- RuCa3NaO6 (space group R-3c): HSE06 electronic permittivity 4.33, refractive index 2.08, birefringence 0.072, reflectance below the gap 0.123, electronic polarisability 17.1 Å³ per formula unit
- CaHfGeO5 (space group C2/c): HSE06 electronic permittivity 3.35, refractive index 1.83, birefringence 0.051, reflectance below the gap 0.086, electronic polarisability 11.1 Å³ per formula unit